Calculated properties

Q: What does DFT-PBEsol give for CV2 (P-3m1) (uniaxial [11-20] strain of -2.4%)?
A: The min. optical phonon freq. at Γ (imag. as negative) is 218.1 cm^-1.